First-principles data

Li2CoMn3O8 [R3m] by PBEsol => conventional cell volume (hexagonal axes) 395.4 Å³, number of formula units Z 3